First-principles data

- LaNi2Ge2 (I4/mmm, no. 139): PET-OMat-S (machine-learned potential) conventional cell volume (Z = 2) 175.2 Å³
- BaSr(CN2)I2 (Cm, no. 8): r2SCAN+rVV10 conventional cell volume 388.5 Å³, number of formula units Z 2, volume per atom 27.75 Å³
- In5GaN6 (P3m1, no. 156): GGA-PBE conventional cell volume 184.6 Å³, number of atoms in the cell 12, volume per atom 15.38 Å³
- ordered In0.5Ga0.5S0.5Se0.5 (R3m, no. 160): PBE+D3(BJ) conventional cell volume (hexagonal axes) 302.6 Å³, number of atoms in the cell 12
- Ta2NiO4Se2 (Pm, no. 6): r2SCAN+rVV10 conventional cell volume (Z = 8) 1051 Å³, volume per atom 14.60 Å³
- Pt3Zn5 (Cmmm, no. 65): r2SCAN+SOC conventional cell volume (Z = 2) 225.8 Å³
- HfTiPd (I4mm, no. 107): r²SCAN conventional cell volume (6 atoms) 105.7 Å³
- PtAuAl4 (P4/mmm): r²SCAN conventional cell volume (6 atoms) 105.9 Å³
- La3GdW6O24 (C2): r²SCAN conventional cell volume (Z = 2) 1005 Å³
- MgBeGe2P4 (C2, no. 5): LDA conventional cell volume (16 atoms) 306.5 Å³, volume per atom 19.16 Å³
- NaBiO3 (Pnma): r²SCAN conventional cell volume 258.2 Å³, number of atoms in the cell 20
- CoNi (R-3m, no. 166): HISS conventional cell volume (hexagonal axes, Z = 3) 71.71 Å³